Computed values

At the PET-MAD-S 1.6 (machine-learned potential) level, cubic perovskite cesium tin fluoride shows a volume of the unit cell (5 atoms) of 105.7 Å³ and a volume per atom of 21.14 Å³.
According to PET-MAD-S 1.6 (machine-learned potential), Bi3Co2La9Ni in P-3m1 has a volume of the unit cell of 454.1 Å³ and a number of atoms in the cell of 15.
At the r²SCAN level, Ga4InIrY in P4/mmm shows a volume of the unit cell of 132.9 Å³, a number of formula units Z of 1 and a volume per atom of 18.98 Å³.
According to PW91, zinc-blende niobium nitride in F-43m has a volume of the unit cell (8 atoms) of 108.1 Å³ and a volume per atom of 13.52 Å³.
At the HSE level, Sn4Ge6SiC in Cm shows a volume of the unit cell of 573.8 Å³ and a number of atoms in the cell of 24.
At the MACE-MPA-0 (machine-learned potential) level, CoIrNiSi6 in I4mm shows a volume of the unit cell of 251.4 Å³, a number of atoms in the cell of 18 and a volume per atom of 13.97 Å³.
At the r2SCAN+U+rVV10 level, Br6TcV in P42/m shows a volume of the unit cell (Z = 2) of 458.4 Å³.
At the rigid-ion Morse (force field) level, MgFeAlO4 in Imma (remark: not the ground state) shows a volume of the unit cell (Z = 4) of 268.4 Å³.
According to r²SCAN, ordered Hf1.5Zr0.5Si in Fmm2 has a volume of the unit cell of 450.0 Å³ and a number of atoms in the cell of 24.
At the PET-OMat-S (machine-learned potential) level, CaNi2P2 in I4/mmm shows a volume of the unit cell of 143.3 Å³ and a number of formula units Z of 2.
According to PET-MAD-S 1.6 (machine-learned potential), AgBi2CuIn2 in F222 has a volume of the unit cell (24 atoms) of 566.8 Å³.
At the PBEsol+D3(BJ) level, cuprous oxide (Cu2O) in Pn-3m shows a volume of the unit cell of 73.82 Å³ and a number of formula units Z of 2.
At the r²SCAN level, Mg4N6NbTa in C2 shows a volume of the unit cell of 249.6 Å³ and a number of formula units Z of 2.
At the CHGNet 0.3.0 (machine-learned potential) level, Cu3Ni in Pm-3m shows a volume of the unit cell (Z = 1) of 45.89 Å³.
According to r²SCAN, B-type terbium(III) oxide has a volume of the unit cell (30 atoms) of 418.8 Å³ and a volume per atom of 13.96 Å³.
At the MACE-MPA-0+D3(BJ) (machine-learned potential) level, AlB2BaO7Sc in R3 shows a volume of the unit cell (hexagonal axes) of 587.3 Å³ and a number of atoms in the cell of 36.